Computed values

According to r2SCAN meta-GGA, Sr2Al2SiO7 (space group P21) (at 600 K) has a force from third-order IFCs as % of that from second-order IFCs at classical thermal displacements of 21, a percentage contribution of four-phonon processes to the scattering of heat-carrying phonons of 14 and a percentage of κ_lat carried by phonon coherences of 30.

At the r2SCAN meta-GGA level, Ca3 F3 N1 (space group No. 221) (at 600 K) shows a frequency below which phonons contribute 50% of κ_L of 78 cm-1 and a frequency below which phonons contribute 90% of κ_L of 219 cm-1.

According to HSE06 hybrid DFT, Ca3GeN3 (space group R-3) has a calculated E_g (direct) of 1.67 eV.

According to r2SCAN meta-GGA, Ca1 Cd2 Pd1 (space group No. 62) has a perceptual lightness L* of 83, a CIE a* of 2, a yellowness (b*) of 13 and a C* of 13.

At the r²SCAN+rVV10 level, Cl6 In2 Nb1 (space group No. 14) shows a hull distance of 47 meV/atom, a cohesive energy of 3.58 eV atom⁻¹ and a theoretical density of 3.72 g/cc.

At the r²SCAN+rVV10 level, the (112) surface of NiCd4In7Sn4As16 (space group I-4) shows a surface energy of 0.78 J m-2.

At the DFT-LDA level, Ru substituting for Ta in BaTa2O6 (space group P-31m) (25% Ru) shows a net magnetic moment of the simulation cell (spin only) of 3 μ_B and a largest local spin magnetic moment μ_spin of 1.942 μ_B.

According to r2SCAN meta-GGA, Nb2W5 (space group R-3m) (-1% biaxial strain in the (11-20) plane) has a mean atomic volume of 16.3 Å³ per atom.

According to GFN1-xTB (tight binding), Mo3 S1 Se5 (space group No. 8) (remark: doubtful: it relaxed to a cell whose proportions differ from the given one's by over 8%) has a calculated band gap of 1.01 eV.

At the r2SCAN meta-GGA level, Ge1 H2 K3 N1 O3 (space group No. 2) (at 300 K) shows a median mean free path of heat-carrying phonons of 11 nm, a median speed of heat-carrying phonons of 2.2 km s⁻¹ and a median phonon lifetime (heat-carrying modes) of 4.0 ps.

At the r²SCAN+U level, Cu3 F12 K2 Pd1 (space group No. 5) shows a Bader partial charge averaged over K sites of 0.94 e, a Bader partial charge averaged over Cu sites of 1.46 e, a Bader partial charge averaged over Pd sites of 1.87 e and a Bader partial charge averaged over F sites of -0.68 e.

According to DFT (PBEsol), FePt4 (space group C2/m) has a magnetic moment of 0.71 μ_B/atom.